Al7S10 (R32) by r²SCAN → m$_{h}$* (ab plane) 21 m₀, m*$_{h}$,∥c 1.7 m₀
tetragonal Sr$_{2}$PtCu$_{3}$As$_{4}$ (strontium platinum copper arsenide) (P-4m2) by r²SCAN → width of the hyperbolic region 0.00 eV, average interband ε₂ between 800 and 2500 nm 30
(11-20)-oriented rhombohedral Zn$_{4}$TeSe$_{3}$ surface (R3m), Zn$_{4}$TeSe$_{3}$ termination above Zn$_{4}$TeSe$_{3}$ by r2SCAN+rVV10 → half the trace of the surface stress tensor (tensile positive) 0.4 N/m
cubic AsTe (Fm-3m), +1.2% shear strain between [001] and [110] by HSE06 → density of states within about 0.2 eV of the Fermi energy 0.469 states/eV per atom, Fermi-surface average of v$_{F}$ 16.47 10⁵ m/s
monoclinic Ni$_{3}$Zn$_{2}$B (nickel zinc boride) (C2/m) by r²SCAN → Drude plasma frequency 4.92 eV, rms band velocity at the Fermi level 4.70 ×10⁵ m/s, ρλ 10.9 ×10⁻¹⁶ Ω m², minimum unscreened plasma frequency 4.18 eV, plasma frequency along the direction where it is highest 5.54 eV, resistivity × MFP along the best axis 9.25 ×10⁻¹⁶ Ω m²
orthorhombic Tl$_{3}$TaSe$_{2}$S$_{2}$ (Fmm2) by r2SCAN+rVV10 shifted to the HSE06 gap → computed absorption onset energy minus bandgap 0.31 eV, photon energy hν at the 10 per micron onset of direct absorption 3.08 eV, absorption coefficient at 589 nm from direct transitions 0.00 per μm, limiting efficiency of a 0.5-micrometre-thick solar cell based on the direct absorption spectrum 7.2 %
LiNbO3 (C2/m) by r²SCAN (remark: elastically unstable) → 11 component of the elastic stiffness tensor in Voigt notation 199 GPa, 12 component of the elastic stiffness tensor in Voigt notation 80.0 GPa, 13 component of the elastic stiffness tensor in Voigt notation -7.5 GPa, 22 component of the elastic stiffness tensor in Voigt notation 211 GPa, 23 component of the elastic stiffness tensor in Voigt notation 0.9 GPa, 33 component of the elastic stiffness tensor in Voigt notation 98.9 GPa
monoclinic Rh$_{7}$Ga$_{3}$ intermetallic (C2/m) by r²SCAN → Drude plasma frequency 3.50 eV, rms band velocity at the Fermi level 3.22 ×10⁵ m/s, ρλ 14.1 ×10⁻¹⁶ Ω m², minimum unscreened plasma frequency 2.35 eV, plasma frequency along the direction where it is highest 4.49 eV, resistivity × MFP along the best axis 9.20 ×10⁻¹⁶ Ω m²
orthorhombic Cs$_{2}$FeO$_{4}$ (cesium iron oxide) (Pnma) by r2SCAN+U (remark: the magnetic order is undecided) → total magnetic moment per atom 0.29 μB/atom
Pd (100)/Bi$_{2}$MoO$_{6}$ (100) stack by r2SCAN+rVV10 (remark: this method failed a lab check: work of separation) → W$_{sep}$ 1.31 J/m^2
orthorhombic Bi$_{2}$SeS$_{2}$ (Pnma) by HSE06 → total magnetic moment per atom 0.00 μB/atom
Cd2Ge2Sb3P (C2) by PET-MAD-S 1.6 (machine-learned potential) → cell volume per atom 29.0 Å³/atom